First-principles data

Within PET-OMAD-S+D3(BJ) (machine-learned potential), the neutral V_Si defect (site 3 of 4) in GeSi4C5 in R3m (40-atom cell, from the pure elements) is found to have an E_f of 7.99 eV. Within MACE-MPA-0+D3(BJ) (machine-learned potential), the neutral P_Al defect in GaAlP2 in P-4m2 (32-atom cell, from the pure elements) is found to have an E_f of 2.54 eV. The neutral Si_Sn defect (site 2 of 4) in SnSi2 in P3m1 (36-atom cell, Sn-rich) was studied in PET-OMat-S (machine-learned potential), where its E_f equals -0.45 eV. Within r²SCAN, the neutral Ta_Mg defect in MgTaNbO6 in P-42_1m (36-atom cell, from the pure elements) (remark: doubtful: the cell isn't fully relaxed) is found to have an E_f of 1.98 eV.